First-principles data

Formula & Symmetry & Functional & Permittivity at 633 nm (ε1) & Permittivity at 633 nm (ε2) \\
\hline
Sc3AgO & #221 & r2SCAN & 6.9 & 15 \\
Zn5Ga2 & I4/mmm & r2SCAN & -42 & 23 \\
HfNbSi & Pnma & r2SCAN & 3.6 & 22 \\
Ba2Pt4Bi3Sb & #115 & r2SCAN+rVV10 & -3.3 & 14 \\
CaAl3Ge & #107 & r2SCAN & 4.1 & 24 \\
Y3Rh4As4 & #71 & r2SCAN & 7.6 & 17 \\
Y3Au4Al2 & #12 & r2SCAN & -7.0 & 15 \\
ZnAl5 & #123 & r2SCAN & -46 & 47 \\
MgAl & I41/a & r2SCAN & -30 & 42 \\
SrIrSn2Ge & I4mm & r2SCAN & -1.7 & 18 \\
Y2IrAu & #225 & r2SCAN & -0.87 & 9.6 \\
Hf2Zn3Ga3 & #47 & r2SCAN & 16 & 24 \\
Sc2MgZn3 & #164 & r2SCAN & 0.46 & 14 \\
Sc3NiSi2 & #62 & r2SCAN & -0.35 & 15 \\
NbV2Ga2 & P4/mbm & r2SCAN & 3.3 & 24 \\
Y4N3 & #139 & r2SCAN & 2.9 & 4.8 \\
Sc8Si3AsTe4 & #166 & r2SCAN & 4.1 & 14 \\
AcPt2Si2 & #129 & r2SCAN & -2.6 & 13 \\
bcc antimony & - & r2SCAN+rVV10 & -43 & 30 \\
Zr4InC2Te & #187 & r2SCAN & 2.9 & 15 \\
TaNbMo2 & #123 & r2SCAN & -3.5 & 18 \\
Y2NiPtAl4 & #38 & r2SCAN & -1.5 & 21 \\
CaPdBi3 & #38 & r2SCAN+rVV10 & -10 & 21 \\
Ta3Nb2Mo & #11 & r2SCAN & -2.7 & 18 \\
HfZrGe2Sb2 & P4mm & r2SCAN & 14 & 21 \\
BaAu & #62 & r2SCAN & -3.8 & 7.5 \\
Sr3Pd2Sn9 & #71 & r2SCAN & -5.9 & 21 \\
Au4In3Si & #25 & r2SCAN & -27 & 24 \\
In15Sn4Bi & #123 & r2SCAN & -36 & 23 \\
Pu2RuPb & #123 & r2SCAN & -2.9 & 24 \\
TmNiSn & Pnma & r2SCAN & 1.8 & 16 \\
Fe2CoAl & #47 & r2SCAN & -3.1 & 17 \\